Computed values

Ti<sub>3</sub>Ge [Cmcm] by r²SCAN+rVV10 -> unit-cell volume 253.5 Å³, number of formula units Z 4, volume per atom 15.84 Å³
RuPtP [F-43m] by PBEsol -> unit-cell volume 170.5 Å³, number of atoms in the cell 12
Al<sub>2</sub>S<sub>2</sub>Se [Imm2] by r²SCAN -> unit-cell volume (10 atoms) 229.1 Å³
KFe<sub>4</sub>Sb<sub>12</sub> skutterudite by PBE -> unit-cell volume (Z = 2) 786.8 Å³
ordered LaPt<sub>2</sub>Sb<sub>0.5</sub>As<sub>1.5</sub> [P-4m2] by r²SCAN -> unit-cell volume (10 atoms) 206.8 Å³, volume per atom 20.68 Å³
BaCaSb [I4/mmm] by r²SCAN+rVV10 -> unit-cell volume (Z = 4) 446.6 Å³
aluminum diboride [P6/mmm] by PBE -> unit-cell volume 25.77 Å³, number of atoms in the cell 3
HfZr3Bi2As2 [P3m1] by r²SCAN -> unit-cell volume 183.6 Å³, number of formula units Z 1
A15 V<sub>3</sub>Ni by r²SCAN+rVV10 -> unit-cell volume 98.83 Å³, number of formula units Z 2
V<sub>3</sub>Cr<sub>2</sub>W<sub>7</sub> [Immm] by PBEsol -> unit-cell volume 340.9 Å³, number of formula units Z 2
Co2Pd11Al5 [C2/m] by PBE -> unit-cell volume (Z = 2) 518.0 Å³, volume per atom 14.39 Å³
hcp Mg [P63/mmc] by LDA -> unit-cell volume 43.26 Å³, number of atoms in the cell 2, volume per atom 21.63 Å³
DyY<sub>3</sub>Ni<sub>2</sub>Ge<sub>6</sub> [P6/mmm] by PBEsol -> unit-cell volume (12 atoms) 229.4 Å³
SnSi<sub>4</sub>Ge<sub>4</sub>C [Cm] by r²SCAN+SOC -> unit-cell volume 398.4 Å³, number of formula units Z 2
V<sub>2</sub>Al [I4/mmm] by r²SCAN -> unit-cell volume (Z = 2) 84.18 Å³
HfTaV<sub>2</sub>C<sub>4</sub> [C2/m] by PET-MAD-S 1.6 (machine-learned potential) -> unit-cell volume 164.7 Å³, number of formula units Z 2